First-principles data

PBEsol+D3(BJ) gives Ba2TeO [P4/mmm] (remark: doubtful: it includes the strain energy of another functional's geometry) a mixing energy relative to BaO and BaTe in the Fm-3m structure of 545.1 meV/atom.